First-principles data

Within r²SCAN, K3YOs2O9 (P-3m1) is found to have a nearest-neighbour bond length d(Os–O) of 1.87 Å, a nearest-neighbour bond length d(Y–O) of 2.21 Å and a nearest-neighbour bond length d(K–O) of 2.79 Å.
Within HSE06 with spin–orbit coupling, C12H2AgBr2N4 (P-1) is found to have an intrinsic conductivity per unit relaxation time (σ/τ) at T = 300 K of 9e-05 ×10¹⁸ per Ω m s, an intrinsic conductivity per unit relaxation time (σ/τ) at T = 600 K of 0.037 ×10¹⁸ per Ω m s and an intrinsic conductivity per unit relaxation time (σ/τ) at T = 900 K of 0.26 ×10¹⁸ per Ω m s.
Rb2KAuO2 (Pnnm) was studied in r²SCAN+rVV10, where its ΔE_hull equals 36 meV per atom, its atomisation energy per atom equals 3.14 eV atom⁻¹, its density ρ equals 5.23 g/cm^3 and its SOC-corrected formation energy equals -1.119 eV atom⁻¹.
RbAg2PS4 (I-42m) was studied in r²SCAN shifted to the HSE06 gap, where its refractive index at 589 nm (E ⊥ c) equals 2.45 and its nc(589 nm) equals 2.31.
PbBi2O6 (P42/mnm) was studied in r²SCAN, where its bare Drude plasma energy equals 1.88 eV, its minimum unscreened plasma energy over polarizations equals 1.65 eV, its first (lowest) plasmon energy equals 17.35 eV, its solar absorptance of an opaque sample equals 74 %, its visible light transmission (VLT) through a 10 nm film equals 77 % and its spectral width of the indefinite-permittivity range equals 0.00 eV.
Cs2LiNd(BO3)2 (Pbcm) was studied in r²SCAN, where its ratio of bulk to shear moduli (K/G) equals 2.08, its longitudinal wave velocity equals 4.47 km s⁻¹, its shear sound velocity equals 2.42 km s⁻¹, its average speed of sound equals 2.70 km s⁻¹, its Debye temperature θD equals 322 K and its lower limit of lattice thermal conductivity equals 0.83 W m⁻¹ K⁻¹.
SrCu5As2 (Immm) was studied in r²SCAN, where its interband ε2 averaged over 800–2500 nm equals 19.
Within LDA, InTe2 (P-3m1) (-1% equibiaxial strain in (10-10)) is found to have a V/N of 28.4 Å3/atom.
BaMgPd (Pnma) was studied in r²SCAN, where its zz component of the Ba electric-field-gradient tensor in its principal axis system equals 4.45 ×10²¹ V/m², its asymmetry parameter of the electric field gradient at Ba equals 0.03, its Ba quadrupolar coupling magnitude equals 25.4 MHz, its highest pure quadrupole resonance frequency of barium equals 12.7 MHz, its zz component of the Mg electric-field-gradient tensor in its principal axis system equals 0.73 ×10²¹ V/m² and its asymmetry parameter of the electric field gradient at Mg equals 0.04.
Within vdW-DF-C09, Mg2NiZn (Fm-3m) is found to have a DOS near EF (about ±0.2 eV) of 0.376 states/eV per atom and a mean carrier speed at the Fermi energy of 8.594 10⁵ m/s.
Within r²SCAN+rVV10, ZrSn2S5Se (Cm) is found to have a lowest optical phonon frequency at Γ (imaginary shown as negative) of 37.72 cm⁻¹.
Y2MnIr3 (P63/mmc) was studied in r²SCAN, where its elastic stiffness constant C11 equals 287 GPa, its elastic stiffness constant C12 equals 114 GPa, its elastic stiffness constant C13 equals 107 GPa, its elastic stiffness constant C33 equals 283 GPa and its elastic stiffness constant C44 equals 37.5 GPa.
Within r²SCAN+rVV10, CeAm2P3 (Immm) is found to have a magnetic moment at the Ce site of 0.37 μ_B and a magnetic moment at the Am site of 6.04 μ_B.
HgGeSe (Pmn21) was studied in r²SCAN+rVV10 and r²SCAN, where its ν of the strongest IR band equals 158 cm⁻¹, its IR intensity of the most intense mode equals 268 km/mol, its total IR intensity equals 595 km/mol and its maximum polar-mode LO frequency ωLO equals 236 cm⁻¹.
K2Rb2SSe (P4mm) was studied in r²SCAN, where its strong optical absorption onset E_onset at 10 μm⁻¹ equals 3.461 eV, its optical reflectance for 589 nm light equals 11.74 %, its index of refraction n for 589 nm light equals 2.042, its optical extinction coefficient at a wavelength of 589 nm equals 0.000, its index of refraction n for 193 nm light equals 1.411 and its optical extinction coefficient at a wavelength of 193 nm equals 1.070.
Bi2Te3 (C2/m) was studied in HSE06 with spin–orbit coupling, where its intrinsic Seebeck coefficient at 300 K with DOS scattering equals -145 μV/K, its intrinsic Seebeck coefficient at 600 K with DOS scattering equals -128 μV/K and its intrinsic Seebeck coefficient at 900 K with DOS scattering equals -106 μV/K.
amorphous silicon yttrium oxide (Si0.75Y0.25O1.875) was studied in r²SCAN+rVV10 (remark: a learned potential made the glass), where its density ρ equals 3.03 g/cm^3.
Within r²SCAN, Ba2SrWO6 (C2/m) is found to have a zz component of the Ba electric-field-gradient tensor in its principal axis system of -6.19 ×10²¹ V/m², an asymmetry parameter of the electric field gradient at Ba of 0.79, a Ba quadrupolar coupling magnitude of 35.3 MHz, a highest pure quadrupole resonance frequency of barium of 19.4 MHz, a zz component of the Sr electric-field-gradient tensor in its principal axis system of -2.62 ×10²¹ V/m² and an asymmetry parameter of the electric field gradient at Sr of 0.58.
Within GGA-PBEsol, the CrN (11-20) surface (P63/mmc) (slab thickness = 4.0 Å) is found to have a work function φ of 4.38 eV.
Pb2HfO6 (Pnnm) was studied in HSE, where its enthalpy of formation equals -1.69 eV atom⁻¹.
minrecordite CaZn(CO3)2 (evaluated at temperature T = 600 K) was studied in r²SCAN, where its median MFP of heat-carrying phonons equals 6.4 nm, its median vg of heat-carrying phonons equals 3.4 km s⁻¹ and its median phonon scattering time for heat-carrying modes equals 1.6 ps.
a Ge0.78125Si0.21875/Sn0.09375Si0.90625 heterostructure (substrate: Si0.375Ge0.625(001)) was studied in HSE06 with spin–orbit coupling, where its calculated band gap of Ge0.78125Si0.21875 equals 0.890 eV and its calculated band gap of Sn0.09375Si0.90625 equals 0.776 eV.
Within r²SCAN, Sr2PdZn2 (Amm2) is found to have a density of states at the Fermi level of 0.51 per eV per atom.
Within r²SCAN, InRh2Te3 (P-3m1) is found to have a reflectivity at 450 nm of 53 %, a reflectivity at 550 nm of 52 %, a reflectivity at 633 nm of 52 % and a reflectivity at 650 nm of 52 %.
Within r²SCAN+rVV10, CaIn2Sb (I-4m2) is found to have a nearest-neighbour bond length d(Ca–In) of 3.29 Å and a nearest-neighbour bond length d(In–Sb) of 3.29 Å.
Within r²SCAN with HSE06 band edges, substitutional nitrogen on the oxygen site (N_{O}) in La2(SeO3)3 (Pnma) (8d (0.07, 0.04, 0.85), at the defect's most favourable chemical potentials) (remark: further charges may be stable) is found to have a formation energy at the VBM for charge state +3 of 0.39 eV, a formation energy at the VBM for charge state +2 of 0.90 eV, a formation energy at the VBM for charge state +1 of 1.93 eV and a formation energy at the VBM for charge state -1 of 5.73 eV.
the Ag2MnCr2Se6 (0 0 1) surface (C2/m) (outermost layer half a layer of Ag, subsurface 3 Se) was studied in r²SCAN, where its half the trace of the surface stress tensor (tensile positive) equals -0.2 N/m.
Ga2AlTe3 (C2/m) was studied in the study of doping limits (r²SCAN+rVV10, against HSE06's band edges), where its n-type doping limit below the conduction band minimum equals 0.161 eV and its p-type Fermi level limit above Ev equals -0.36 eV.
defect pyrochlore PbTcO3 was studied in r²SCAN, where its calculated band gap equals 0.00 eV.
RaFe2Se4 (I4/m) was studied in r²SCAN+rVV10, where its enthalpy of formation equals -1.01 eV atom⁻¹.
CdRhCo2C (P4/mmm) was studied in SevenNet-0 (machine-learned potential), where its GH equals 64.23 GPa, its VRH-averaged elastic modulus E equals 172.7 GPa, its elastic stiffness c11 equals 296.1 GPa, its elastic stiffness c12 equals 112.9 GPa, its elastic stiffness c13 equals 119.5 GPa and its elastic stiffness c33 equals 375.6 GPa.
Within r²SCAN+rVV10, Sm(0001) on top of Pd2Si(0001) is found to have a W_sep of 3.52 J/m2, a shortest interatomic distance across the interface of 2.93 Å and an interfacial contact potential of -1.22 eV.